DFT results

- CsGeB3O7 (Pna21): rVV10 volume of the unit cell (Z = 4) 661.4 Å³